Q: What does r2SCAN give for AgPd2S3 (space group P-3m1) (at 300 K)?
A: The lattice contribution to the thermal conductivity parallel to a is 2.2 W m⁻¹ K⁻¹, the lattice contribution to the b-axis thermal conductivity is 2.2 W m⁻¹ K⁻¹ and the lattice thermal conductivity along the c axis is 0.78 W m⁻¹ K⁻¹.

Task: estimate the r2SCAN result for Cu2Si2As3P (space group C2) (at 300 K) (remark: metallic, and in good metals electrons carry most of the heat; the lattice part leaves out scattering by electrons, so may be too high).
Answer: lattice thermal conductivity 10 W m⁻¹ K⁻¹, k_L (no isotope scattering) 10 W m⁻¹ K⁻¹, κ_lat (grain size 100 nm) 5.1 W m⁻¹ K⁻¹, phonon thermal diffusivity 5.3 mm²/s, volumetric heat capacity at constant volume 1.89 MJ/(m³ K) and heat-capacity-weighted mean anharmonic linewidth relative to frequency (%) 0.96

Task: estimate the r2SCAN result for AlZnLa3S7 (space group No. 173) (absolute temperature 600 K).
Answer: lattice contribution to the thermal conductivity parallel to a 0.87 W m⁻¹ K⁻¹, lattice contribution to the b-axis thermal conductivity 0.87 W m⁻¹ K⁻¹ and lattice thermal conductivity along the c axis 1.2 W m⁻¹ K⁻¹

Task: estimate the r2SCAN result for SnSr2S3F2 (space group No. 62) (absolute temperature 300 K).
Answer: lattice contribution to the thermal conductivity parallel to a 2.6 W m⁻¹ K⁻¹, lattice contribution to the b-axis thermal conductivity 1.7 W m⁻¹ K⁻¹ and lattice thermal conductivity along the c axis 1.9 W m⁻¹ K⁻¹

Task: estimate the r²SCAN+rVV10 result for LuOBr (space group P4/nmm) (at 300 K).
Answer: lattice contribution to the thermal conductivity parallel to a 7.7 W m⁻¹ K⁻¹, lattice contribution to the b-axis thermal conductivity 7.7 W m⁻¹ K⁻¹ and lattice thermal conductivity along the c axis 0.74 W m⁻¹ K⁻¹

Q: What does r2SCAN give for rhombohedral calcium uranate (absolute temperature 600 K)?
A: The lattice thermal conductivity is 5.2 W m⁻¹ K⁻¹, the k_L (no isotope scattering) is 5.2 W m⁻¹ K⁻¹, the κ_lat (grain size 100 nm) is 4.3 W m⁻¹ K⁻¹, the phonon thermal diffusivity is 1.7 mm²/s, the volumetric heat capacity at constant volume is 3.05 MJ/(m³ K) and the heat-capacity-weighted mean anharmonic linewidth relative to frequency (%) is 4.1.

Q: What does r²SCAN+U give for WMnCa2O6 (space group No. 146) (absolute temperature 600 K)?
A: The lattice contribution to the thermal conductivity parallel to a is 2.4 W m⁻¹ K⁻¹, the lattice contribution to the b-axis thermal conductivity is 2.4 W m⁻¹ K⁻¹ and the lattice thermal conductivity along the c axis is 1.9 W m⁻¹ K⁻¹.

Q: What does r²SCAN+rVV10 give for CaSrTeSe (space group No. 160) (absolute temperature 300 K)?
A: The lattice contribution to the thermal conductivity parallel to a is 5.4 W m⁻¹ K⁻¹, the lattice contribution to the b-axis thermal conductivity is 5.4 W m⁻¹ K⁻¹ and the lattice thermal conductivity along the c axis is 6.0 W m⁻¹ K⁻¹.

Task: estimate the r2SCAN result for Ba2GeN2 (space group Cmce) (at 300 K) (remark: metallic, and in good metals electrons carry most of the heat; the lattice part leaves out scattering by electrons, so may be too high).
Answer: lattice thermal conductivity 1.3 W m⁻¹ K⁻¹, k_L (no isotope scattering) 1.3 W m⁻¹ K⁻¹, κ_lat (grain size 100 nm) 1.1 W m⁻¹ K⁻¹, phonon thermal diffusivity 0.77 mm²/s, volumetric heat capacity at constant volume 1.64 MJ/(m³ K) and heat-capacity-weighted mean anharmonic linewidth relative to frequency (%) 4.6

Q: What does r2SCAN give for SbO2F (space group No. 9) (absolute temperature 300 K)?
A: The lattice thermal conductivity is 13 W m⁻¹ K⁻¹, the k_L (no isotope scattering) is 13 W m⁻¹ K⁻¹, the κ_lat (grain size 100 nm) is 8.4 W m⁻¹ K⁻¹, the phonon thermal diffusivity is 5.2 mm²/s, the volumetric heat capacity at constant volume is 2.52 MJ/(m³ K) and the heat-capacity-weighted mean anharmonic linewidth relative to frequency (%) is 2.0.

Task: estimate the r2SCAN result for Cs2LiAsO4 (space group Cmc21) (at 300 K).
Answer: lattice thermal conductivity 1.0 W m⁻¹ K⁻¹, k_L (no isotope scattering) 1.0 W m⁻¹ K⁻¹, κ_lat (grain size 100 nm) 0.86 W m⁻¹ K⁻¹, phonon thermal diffusivity 0.57 mm²/s, volumetric heat capacity at constant volume 1.76 MJ/(m³ K) and heat-capacity-weighted mean anharmonic linewidth relative to frequency (%) 4.7

Q: What does r²SCAN+U give for V2PdNiO8 (space group No. 164) (absolute temperature 600 K)?
A: The lattice thermal conductivity is 5.1 W m⁻¹ K⁻¹, the k_L (no isotope scattering) is 5.1 W m⁻¹ K⁻¹, the κ_lat (grain size 100 nm) is 4.1 W m⁻¹ K⁻¹, the phonon thermal diffusivity is 1.7 mm²/s, the volumetric heat capacity at constant volume is 3.03 MJ/(m³ K) and the heat-capacity-weighted mean anharmonic linewidth relative to frequency (%) is 3.2.

Task: estimate the r2SCAN result for TcLi5O6 (space group No. 12) (absolute temperature 300 K).
Answer: lattice contribution to the thermal conductivity parallel to a 4.4 W m⁻¹ K⁻¹, lattice contribution to the b-axis thermal conductivity 4.2 W m⁻¹ K⁻¹ and lattice thermal conductivity along the c axis 4.0 W m⁻¹ K⁻¹

Q: What does r2SCAN give for NbP2S8 (space group No. 118) (absolute temperature 600 K)?
A: The lattice thermal conductivity is 0.94 W m⁻¹ K⁻¹, the k_L (no isotope scattering) is 0.95 W m⁻¹ K⁻¹, the κ_lat (grain size 100 nm) is 0.80 W m⁻¹ K⁻¹, the phonon thermal diffusivity is 0.61 mm²/s, the volumetric heat capacity at constant volume is 1.55 MJ/(m³ K) and the heat-capacity-weighted mean anharmonic linewidth relative to frequency (%) is 3.0.

Q: What does r2SCAN give for aluminum iodate (space group No. 173) (absolute temperature 600 K)?
A: The lattice contribution to the thermal conductivity parallel to a is 1.4 W m⁻¹ K⁻¹, the lattice contribution to the b-axis thermal conductivity is 1.4 W m⁻¹ K⁻¹ and the lattice thermal conductivity along the c axis is 1.3 W m⁻¹ K⁻¹.

Q: What does r²SCAN+rVV10 give for RhTe6Br3 (space group R-3c) (at 300 K)?
A: The lattice thermal conductivity is 1.0 W m⁻¹ K⁻¹, the k_L (no isotope scattering) is 1.0 W m⁻¹ K⁻¹, the κ_lat (grain size 100 nm) is 0.83 W m⁻¹ K⁻¹, the phonon thermal diffusivity is 0.80 mm²/s, the volumetric heat capacity at constant volume is 1.30 MJ/(m³ K) and the heat-capacity-weighted mean anharmonic linewidth relative to frequency (%) is 2.3.

Task: estimate the r²SCAN+rVV10 result for CrBiSe3 (space group No. 11) (absolute temperature 300 K).
Answer: lattice contribution to the thermal conductivity parallel to a 5.5 W m⁻¹ K⁻¹, lattice contribution to the b-axis thermal conductivity 7.1 W m⁻¹ K⁻¹ and lattice thermal conductivity along the c axis 0.99 W m⁻¹ K⁻¹

Q: What does r²SCAN+rVV10 give for Tm2BaSe4 (space group No. 62) (absolute temperature 600 K)?
A: The lattice contribution to the thermal conductivity parallel to a is 1.0 W m⁻¹ K⁻¹, the lattice contribution to the b-axis thermal conductivity is 2.0 W m⁻¹ K⁻¹ and the lattice thermal conductivity along the c axis is 1.1 W m⁻¹ K⁻¹.

Q: What does r²SCAN+rVV10 give for BiZnSr2As (space group No. 11) (absolute temperature 300 K)?
A: The lattice contribution to the thermal conductivity parallel to a is 0.99 W m⁻¹ K⁻¹, the lattice contribution to the b-axis thermal conductivity is 2.4 W m⁻¹ K⁻¹ and the lattice thermal conductivity along the c axis is 0.90 W m⁻¹ K⁻¹.

Task: estimate the r2SCAN result for Ta6S (space group No. 15) (absolute temperature 600 K) (remark: metallic, and in good metals electrons carry most of the heat; the lattice part leaves out scattering by electrons, so may be too high).
Answer: lattice thermal conductivity 3.4 W m⁻¹ K⁻¹, k_L (no isotope scattering) 3.4 W m⁻¹ K⁻¹, κ_lat (grain size 100 nm) 2.4 W m⁻¹ K⁻¹, phonon thermal diffusivity 1.4 mm²/s, volumetric heat capacity at constant volume 2.33 MJ/(m³ K) and heat-capacity-weighted mean anharmonic linewidth relative to frequency (%) 1.3

Task: estimate the r2SCAN result for mullite-type PbAlO4B (absolute temperature 600 K).
Answer: lattice contribution to the thermal conductivity parallel to a 2.1 W m⁻¹ K⁻¹, lattice contribution to the b-axis thermal conductivity 3.5 W m⁻¹ K⁻¹ and lattice thermal conductivity along the c axis 2.5 W m⁻¹ K⁻¹

Task: estimate the r²SCAN+U result for SrFe2Se4O12 (space group No. 10) (absolute temperature 300 K).
Answer: lattice contribution to the thermal conductivity parallel to a 2.8 W m⁻¹ K⁻¹, lattice contribution to the b-axis thermal conductivity 4.5 W m⁻¹ K⁻¹ and lattice thermal conductivity along the c axis 2.9 W m⁻¹ K⁻¹

Task: estimate the r2SCAN result for Na2ReO3 (space group P63/mcm) (at 600 K).
Answer: lattice contribution to the thermal conductivity parallel to a 1.8 W m⁻¹ K⁻¹, lattice contribution to the b-axis thermal conductivity 1.8 W m⁻¹ K⁻¹ and lattice thermal conductivity along the c axis 1.5 W m⁻¹ K⁻¹

Task: estimate the r2SCAN result for Mg2Al3TiS8 (space group R-3m) (at 600 K).
Answer: lattice thermal conductivity 3.8 W m⁻¹ K⁻¹, k_L (no isotope scattering) 3.8 W m⁻¹ K⁻¹, κ_lat (grain size 100 nm) 2.9 W m⁻¹ K⁻¹, phonon thermal diffusivity 1.8 mm²/s, volumetric heat capacity at constant volume 2.08 MJ/(m³ K) and heat-capacity-weighted mean anharmonic linewidth relative to frequency (%) 4.2